Calculated properties

crystal & symmetry & system & theory & result \\
\hline
Ca6Si2NF & Fm-3m & - & r2SCAN & effective mass of electrons 0.09 m_e \\
Cu$_3$Ge$_4$O$_{10}$(OH)$_2$ & P-1, #2 & - & r2SCAN+U+rVV10 & sliding energy barrier 3.66 meV Å⁻²; sliding barrier ΔE$_{slide}$ (larger value if there are two inequivalent gaps) 3.66 meV Å⁻² \\
CaLaBiTe & R3m, #160 & hole transport & HSE06 + spin-orbit coupling & S at carrier concentration 1e+18 cm⁻³ and T = 600 K -84 μV K⁻¹; S at carrier concentration 1e+19 cm⁻³ and T = 600 K 70 μV K⁻¹; S at carrier concentration 1e+20 cm⁻³ and T = 600 K 128 μV K⁻¹ \\
Cu$_2$MnHfS$_4$ & I-42m, #121 & - & r2SCAN and PBEsol+U & single-crystal elastic constant C11 92.0 GPa; single-crystal elastic constant C12 68.8 GPa; single-crystal elastic constant C13 64.6 GPa; single-crystal elastic constant C33 94.1 GPa; single-crystal elastic constant C44 21.3 GPa; single-crystal elastic constant C66 30.5 GPa \\
Pd(111)/Li$_2$O(111) & - & - & r2SCAN+rVV10 with HSE06 band edges & electron Schottky barrier 5.05 eV \\
cubic KClO$_4$ & - & - & r2SCAN+rVV10 & rigidity modulus 12 GPa; modulus of elasticity in tension 30 GPa \\
MgZn & Cmmm & - & r2SCAN & average volume of magnesium atoms by Bader partitioning 6.6 Å³; average volume of zinc atoms by Bader partitioning 28.3 Å³ \\
SrMg(100) (Pm-3m)/BaAgSb(10-10) (P6$_3$/mmc) junction & - & - & r2SCAN+rVV10 & shortest film–substrate distance 2.77 Å; interface dipole Δ -0.14 eV \\
NbMnFe & Imma & - & r2SCAN & bulk elastic modulus 147 GPa \\
TaIBr3 & Immm & - & r2SCAN+rVV10 & electric field gradient V$_{zz}$ at Ta 7.44 ×10²¹ V/m²; η$_Q$(Ta) 0.88; Ta quadrupolar coupling constant C$_Q$ (absolute value) 570 MHz; Ta NQR frequency ν$_{NQR}$ (highest line) 112 MHz; electric field gradient V$_{zz}$ at I -42.9 ×10²¹ V/m²; η$_Q$(I) 0.40 \\
FeZr$_3$F$_{15}$ & R-3c, #167 & - & r2SCAN+U and HSE06 & optical permittivity ε$_{opt}$ 2.62; ionic contribution to the dielectric constant 8.36; refraction index 1.62; birefringence Δn 0.001; below-bandgap Fresnel reflectance 0.056; electronic polarizability 19.1 Å³ per formula unit \\
InGa3O6 & Cm & - & r2SCAN & powder SHG coefficient 1.30 pm/V; max. d$_{SHG}$ (all polarizations parallel) 2.59 pm/V; Miller's delta 0.054 pm/V \\
CaIrF$_6$·2H$_2$O & P2$_1$/c, #14 & - & r2SCAN & formation energy per atom -1.98 eV per atom \\
CaB$_2$GeO$_6$ & R-3, #148 & - & DD-r2SCANH & computed maximum bandgap in the neighbourhood of the Fermi energy 8.691 eV; computed energy of the lowest unoccupied state relative to the highest occupied state 8.691 eV \\
Ta8Au & I4/mmm & - & r2SCAN & average volume of tantalum atoms by Bader partitioning 17.3 Å³; average volume of gold atoms by Bader partitioning 22.3 Å³ \\
CuAl$_2$S$_4$ & I-42m, #121 & - & r2SCAN & unscreened plasma energy of the conduction electrons 1.71 eV; minimum unscreened plasma energy over polarizations 1.04 eV; lowest bulk plasmon energy 1.05 eV; width of the transparency window above the plasmon 0.00 eV; percentage of solar radiation absorbed by an opaque slab 81 %; daylight transmittance of a 10 nm film 91 % \\
Na$_2$Ni$_3$F$_8$ & C2/m, #12 & - & r2SCAN+U & Weiss temperature 13 K \\
Au2O3 & Fdd2 & O vacancy, site 8a at 0 0 0.06 & r2SCAN with HSE06 band edges & acceptor ionization energy (0/-) 1.95 eV; charge-state transition level (0/-) under the CBM 0.56 eV \\
LiHSe & Cc, #9 & - & PBEsol & cell parameter a 5.761 Å; cell parameter along the b axis 5.739 Å; lattice parameter c 6.365 Å; ρ 2.754 g cm⁻³; mean NN distance 1.852 Å; conventional unit cell angle β 95.00 deg \\
NiAs-type CoSb & P63/mmc & - & HSE06 & max. abs. magnetic moment per Co atom (within atomic spheres) 1.48 μ_B \\
HfTiRh2 & Fm-3m & - & r2SCAN & average volume per atom 16.0 Å3/atom \\
Cd$_5$(PO$_4$)$_3$Cl & P6$_3$/m, #176 & - & r2SCAN & mean net atomic charge of Cd from Bader analysis 1.43 e; mean net atomic charge of P from Bader analysis 3.86 e; mean net atomic charge of O from Bader analysis -1.51 e; mean net atomic charge of Cl from Bader analysis -0.61 e \\
SrGa2Si2O8 & P21/c & - & r2SCAN + spin-orbit coupling & spin splitting ΔE$_{VB}$ 0.00 meV; valence-band spin-splitting coefficient α 0.00 eV Å; spin-orbit-induced spin splitting in the conduction band 0.00 meV; spin-splitting coefficient α$_{CB}$ 0.00 eV Å \\
CaBiN & Pccm, #49 & - & r2SCAN+rVV10 & ρ 7.01 g cm⁻³; ΔE vs. competing phases 3 meV atom⁻¹; atomisation energy per atom 3.89 eV per atom; DOS(E$_F$) 0.15 per eV per atom \\